Computed values

We ran r2SCAN+U on rhombohedral Ag$_{6}$F$_{12}$Ni in R$\bar{3}$ and found that its DOS at the Fermi level is 0.36 per eV per atom.
We ran r2SCAN meta-GGA on monoclinic GaPd$_{4}$Pt$_{3}$ in C2/m and found that its DOS at the Fermi level is 1.13 per eV per atom.
When monoclinic AlSSe$_{2}$Y$_{4}$ in P2/m is calculated with r2SCAN meta-GGA, the DOS at the Fermi level is 0.36 per eV per atom.
We ran r2SCAN meta-GGA on Ag14ZnAl in Amm2 and found that its DOS at the Fermi level is 0.32 per eV per atom.
We ran r2SCAN meta-GGA on orthorhombic B$_{4}$NbTa$_{2}$Ti in Pmm2 and found that its DOS at the Fermi level is 0.23 per eV per atom.
When MoCoP in Pnma is calculated with r2SCAN meta-GGA, the DOS at the Fermi level is 0.36 per eV per atom.
When trigonal BaF$_{6}$HgLi in P312 is calculated with r2SCAN meta-GGA, the DOS at the Fermi level is 0.79 per eV per atom.
We ran r2SCAN meta-GGA on MoNi4Rh in C2/m and found that its DOS at the Fermi level is 0.93 per eV per atom.
When trigonal AlFe$_{8}$Ta$_{3}$ in P3m1 is calculated with r2SCAN meta-GGA, the DOS at the Fermi level is 0.58 per eV per atom.
When monoclinic ordered MoAs$_{0.5}$P$_{1.5}$ in Cm is calculated with r2SCAN meta-GGA, the DOS at the Fermi level is 0.17 per eV per atom.
We ran r2SCAN meta-GGA on tetragonal B$_{2}$GaHf$_{2}$Rh$_{5}$ in P4/mbm and found that its DOS at the Fermi level is 0.38 per eV per atom.
We ran r2SCAN meta-GGA on VRuIrPt in Pmmm and found that its DOS at the Fermi level is 0.43 per eV per atom.